First-principles data

According to rev-vdW-DF2, Th2AsN2 (P-3m1) has a total spin moment per formula unit of 0.00 μB.

At the DFT-PBE level, Mn3SSe2 (C2/m) shows a total spin moment per formula unit of 0.00 μB.

At the DFT (LDA) level, CoCu3 (R-3m) (remark: other calculations of this phase find no net moment) shows a total spin moment per formula unit of 1.47 μB.

At the DFT (r2SCAN) level, Zr3Fe4Si4 (Immm) shows a total spin moment per formula unit of 0.00 μB.

At the PBEsol+SOC level, Ba2CoUO6 (Fm-3m) (remark: other calculations of this phase find no net moment) shows a total spin moment per formula unit of 2.98 μB.

At the r2SCAN+rVV10 level, BaMgSiS4 (I222) shows a total spin moment per formula unit of 0.00 μB.

At the DFT-PBEsol level, TiMo4Co (C2/m) (remark: another spin order may be lower) shows a total spin moment per formula unit of 1.62 μB.

At the DFT-PBE level, FeBr2 (iron(II) bromide) (P42/mnm) (remark: not the ground state) shows a total spin moment per formula unit of 4.00 μB.

At the r2SCAN+rVV10 level, TaAs2S2 (R-3m) shows a total spin moment per formula unit of 0.00 μB.

According to r2SCAN+rVV10, Ba2CaLaSb3 (P213) has a total spin moment per formula unit of 0.00 μB.

According to DFT-PBEsol, Yb2CoNi3Si4 (C222) (remark: another spin order may be lower) has a total spin moment per formula unit of 0.52 μB.

According to r2SCAN+rVV10, N2S3O (P212121) has a total spin moment per formula unit of 0.00 μB.

At the r2SCANh level, Mo3ReAsTe7 (Pm) shows a total spin moment per formula unit of 0.00 μB.

According to DFT-PBEsol, MnBiO3 (Pm-3m) (remark: another spin order may be lower) has a total spin moment per formula unit of 3.75 μB.

According to DFT-PBE, Sr3SeCl4 (P21/m) has a total spin moment per formula unit of 0.00 μB.

According to DFT (r2SCAN), Ga27As26S (F-43m) has a total spin moment per formula unit of 0.00 μB.